{"formula": "Hf₀.₆Be₀.₄O₁.₆/4H-SiC", "xc": "r²SCAN with hybrid band edges", "remark": "a learned potential made the glass", "valence band offset (barrier for holes from 4H-SiC into Hf₀.₆Be₀.₄O₁.₆) [eV]": 2.216}
{"formula": "ordered LaRh₂Sn₁.₅Ge₀.₅", "sg": "#115", "xc": "DFT (r2SCAN)", "Drude plasma frequency [eV]": 3.83, "root-mean-square Fermi velocity [×10⁵ m/s]": 4.43, "ρ0λ product [×10⁻¹⁶ Ω m²]": 15.7, "lowest Drude plasma frequency [eV]": 2.31, "plasma frequency along the direction where it is highest [eV]": 4.40, "product of resistivity and electron mean free path along the most favourable axis [×10⁻¹⁶ Ω m²]": 12.0}
{"formula": "Y₄PTe₂Se", "sg": "#10", "xc": "r²SCAN+rVV10", "B0 [GPa]": 76}
{"formula": "Ca₃PdAu₈", "sg": "#160", "xc": "DFT (r2SCAN)", "interband contribution to ε2 at 3 eV": 6.7, "interband contribution to ε2 at 5 eV": 4.7}
{"formula": "junction between InGaP (In content 93.75%) and In₀.₉₃₇₅Al₀.₀₆₂₅As₀.₅P₀.₅ on InP(001)", "xc": "HSE06 + SOC", "CBO (In₀.₉₃₇₅Al₀.₀₆₂₅As₀.₅P₀.₅ relative to In₀.₉₃₇₅Ga₀.₀₆₂₅P) [eV]": -0.148, "VBO (In₀.₉₃₇₅Ga₀.₀₆₂₅P relative to In₀.₉₃₇₅Al₀.₀₆₂₅As₀.₅P₀.₅) [eV]": -0.246, "computed bandgap of In₀.₉₃₇₅Ga₀.₀₆₂₅P [eV]": 1.365, "computed bandgap of In₀.₉₃₇₅Al₀.₀₆₂₅As₀.₅P₀.₅ [eV]": 0.972}
{"formula": "Fr₃CuAg₂Bi₂", "sg": "#12", "xc": "hybrid DFT (HSE06)", "computed band-gap energy [eV]": 1.22}
{"formula": "diamond (001)/MoNi₄ interface", "xc": "DFT (r2SCAN)", "interfacial energy [J/m2]": 2.98}
{"formula": "PrNiGe3", "sg": "Cmmm", "xc": "DFT (r2SCAN)", "L* value": 77, "a* coordinate in CIELAB color space": -1, "b*": 4, "C* value in CIELAB color space": 4}
{"formula": "R-3m Bi2Te2Se(0001) on P-4m2 Si3Ge(112) [diamond structure (110)]", "xc": "r²SCAN+rVV10", "work of separation per unit area [J/m2]": 0.477, "shortest distance across the interface [Å]": 2.59, "interface dipole Δ [eV]": -0.230}
{"formula": "Sc₃Ru₂Ir", "sg": "#123", "xc": "DFT (r2SCAN)", "number of electrons in occupied 3d states per Sc atom": 1.8, "barycentre of the filled part of the Sc 3d band referenced to the Fermi energy [eV]": -2.00, "number of electrons in occupied 4d states per Ru atom": 7.6, "barycentre of the filled part of the Ru 4d band referenced to the Fermi energy [eV]": -1.65, "number of electrons in occupied 5d states per Ir atom": 8.1, "barycentre of the filled part of the Ir 5d band referenced to the Fermi energy [eV]": -2.58}
{"formula": "Ti₂Ta₃Ge₃", "sg": "#193", "xc": "DFT (r2SCAN)", "400–700 nm absorption cross section per volume of a sphere in water in the small-particle limit [μm²/μm³]": 12, "700–1350 nm absorption cross section per volume of a sphere in water in the small-particle limit [μm²/μm³]": 5.2}
{"formula": "Ba₂Sn₃O₈", "sg": "#12", "case": "Sb(Sn) center, 2a site at (0, 0, 0)", "xc": "r²SCAN with HSE06 band edges", "remark": "further charges may be stable", "number of unpaired electrons in the +1 charge state": 0.00, "number of unpaired electrons in the 0 charge state": 1}
{"formula": "KHfS₂F", "sg": "#11", "case": "Sᵢ center", "xc": "r²SCAN with HSE06 band edges", "ZPL of the conduction-band-to-defect transition (initial charge state +2) [eV]": 2.05, "classical electron capture barrier for charge state +2 [eV]": 0.02}
{"formula": "CSe₂", "sg": "#136", "xc": "r²SCAN+rVV10", "D_calc [g/cc]": 3.151, "mean nearest-neighbor separation [Å]": 1.691, "cell parameter a [Å]": 5.522, "c-axis lattice parameter [Å]": 5.875, "shortest C nearest-neighbor distance [Å]": 1.691}
{"formula": "KNa₂CrBr₆", "sg": "#146", "xc": "r²SCAN+U+rVV10 shifted to the HSE06 gap", "static refractive index n(0)": 1.81, "high-frequency dielectric constant ε∞": 3.29, "index of refraction n for 589 nm light": 1.88, "optical birefringence (λ → ∞)": 0.005, "birefringence (λ = 589 nm)": 0.007, "Vd": 15}
{"formula": "V₂NiSi₂", "sg": "#71", "xc": "DFT (PBEsol)", "B0 [GPa]": 204}